First-principles data

formula & space group & theory & remark & result \\
\hline
La$_5$As$_4$Sb & Immm & PBEsol & - & cell volume 590.1 Å³; number of formula units Z 2 \\
SrCo$_2$Ga & Pmmn & r2SCAN & - & cell volume (Z = 2) 162.0 Å³ \\
ordered CdS$_{0.5}$Se$_{0.5}$ & Cm & PBEsol & - & cell volume (8 atoms) 210.2 Å³; volume per atom 26.27 Å³ \\
KMn$_4$AsSe$_3$ & I4mm & r2SCAN+rVV10 & - & cell volume 418.7 Å³; number of atoms in the cell 18; volume per atom 23.26 Å³ \\
Li$_2$PdH$_2$ & I4/mmm & r2SCAN+rVV10 & - & cell volume (10 atoms) 96.50 Å³ \\
delta-Al$_3$Ni$_2$ & - & PBEsol & - & cell volume 67.47 Å³; number of atoms in the cell 5 \\
K$_2$RhO$_2$F & P$\bar{3}$m1 & PBEsol & - & cell volume (Z = 1) 82.08 Å³ \\
GeCu$_3$ & P6$_3$/mmc & HSE06 & - & cell volume (Z = 2) 102.1 Å³ \\
Ag3V2F14 & C2/m & r2SCAN+U & - & cell volume (38 atoms) 746.3 Å³ \\
Mg$_3$HfZr$_2$Ni$_3$ & Amm2 & SevenNet-0 (machine-learned potential) & doubtful: it relaxed to a cell whose proportions differ from the given one's by over 8% & cell volume 313.4 Å³; number of atoms in the cell 18 \\
Cs2Mg(SCN)4·2H2O & C2/c & r2SCAN+rVV10 & - & cell volume (Z = 4) 1436 Å³; volume per atom 17.10 Å³ \\
RhCu$_2$Ag$_2$ & C2/m & MACE-MPA-0 (machine-learned potential) & - & cell volume 149.3 Å³; number of atoms in the cell 10; volume per atom 14.93 Å³ \\
KCo$_3$Se$_6$ & Cm & r2SCAN & - & cell volume 488.6 Å³; number of atoms in the cell 20 \\
CaCu5-type SrCu5 & P6/mmm & PET-OMAD-S (machine-learned potential) & - & cell volume 91.82 Å³; number of atoms in the cell 6 \\
ZrCoPdAl & F$\bar{4}$3m & r2SCAN & - & cell volume (Z = 4) 249.1 Å³ \\
GaZr$_4$Se$_8$ & F$\bar{4}$3m & PBE & - & cell volume (Z = 4) 1305 Å³ \\